r2SCAN+rVV10 run on orthorhombic MgHg2S3 (space group Cmc2_1, #36) finished: isochoric heat capacity (50 K) = 52.8 J/(mol K), isochoric heat capacity (100 K) = 87.6 J/(mol K), isochoric heat capacity (200 K) = 124.8 J/(mol K), isochoric heat capacity (298 K) = 137.4 J/(mol K), isochoric heat capacity (600 K) = 146.4 J/(mol K), isochoric heat capacity (1000 K) = 148.2 J/(mol K)
DFT (r2SCAN) run on tetragonal CuScOSe (space group P4/nmm, #129) finished: isochoric heat capacity (50 K) = 26.4 J/(mol K), isochoric heat capacity (100 K) = 52.8 J/(mol K), isochoric heat capacity (200 K) = 77.2 J/(mol K), isochoric heat capacity (298 K) = 87.2 J/(mol K), isochoric heat capacity (600 K) = 96.0 J/(mol K), isochoric heat capacity (1000 K) = 98.4 J/(mol K)
DFT (r2SCAN) run on Ca5MnS6 (space group C2/m) finished: isochoric heat capacity (50 K) = 56 J/(mol K), isochoric heat capacity (100 K) = 164 J/(mol K), isochoric heat capacity (200 K) = 252 J/(mol K), isochoric heat capacity (298 K) = 276 J/(mol K), isochoric heat capacity (600 K) = 293 J/(mol K), isochoric heat capacity (1000 K) = 298 J/(mol K)
r2SCAN+U run on tetragonal NiInTeO6 (space group P4_2nm, #102) finished: isochoric heat capacity (50 K) = 21.6 J/(mol K), isochoric heat capacity (100 K) = 64.8 J/(mol K), isochoric heat capacity (200 K) = 130.5 J/(mol K), isochoric heat capacity (298 K) = 167.4 J/(mol K), isochoric heat capacity (600 K) = 207.0 J/(mol K), isochoric heat capacity (1000 K) = 217.8 J/(mol K)